Simulation summary

orthorhombic Ca2InSi2 [Cmmm] by r²SCAN -> shear elastic modulus 33.7 GPa, Young's modulus (Y) 82.1 GPa, Poisson's ratio ν 0.22, density 3.48 g/cm3, inverse volume compressibility 47.5 GPa, universal elastic anisotropy index 0.43
tetragonal GaO6TaTi [P42nm] by r²SCAN -> shear elastic modulus 116 GPa, Young's modulus (Y) 298 GPa
trigonal Cl7INb3 [P3m1] by r2SCAN+rVV10 -> shear elastic modulus 14.0 GPa, Young's modulus (Y) 35.2 GPa, Poisson's ratio ν 0.26, density 3.94 g/cm3, inverse volume compressibility 16.8 GPa, universal elastic anisotropy index 12
monoclinic P2Sc6Se3Si [C2/m] by r²SCAN -> shear elastic modulus 61.0 GPa, Young's modulus (Y) 149 GPa, Poisson's ratio ν 0.22, density 4.14 g/cm3, inverse volume compressibility 89.8 GPa, universal elastic anisotropy index 0.35